Computed values

| formula | space group | case | theory | result |
|---|---|---|---|---|
| Al6N5P | R3 | - | GGA-PBEsol | εs 10.4 |
| hexagonal Mg2Pt3Ge | P63/mmc | - | HSE | calculated E_gap 0.00 eV |
| TiSb3S8 | R-3m | at 300 K | r²SCAN+rVV10 | median heat-carrier speed in the most thermally conductive direction 2.6 km/s; median τ of heat-carrying phonons along the κ_max direction 22 ps |
| rhombohedral LiTlBi2O6 | R3 | - | HSE | calculated smallest direct band-gap energy Eg,dir 1.96 eV; calculated Eg (with SOC) 1.66 eV; calculated minimum direct band gap with spin-orbit coupling 1.92 eV |